formula; space group; functional; unit-cell volume (hexagonal axes) [Å³]; number of formula units Z; volume per atom [Å³]
Ca2SbBr; R-3m; r2SCAN+rVV10; 376.2; 3; 31.35